Computed values

Calculations on AgRuF7 (space group P21) with r²SCAN+rVV10 yield a total spin moment of 0.00 μB per formula unit.

Calculations on Pb2MnO2Cl2 (space group I4/mmm) with rVV10 (remark: another spin order may be lower) yield a net moment of 4.70 μB per formula unit.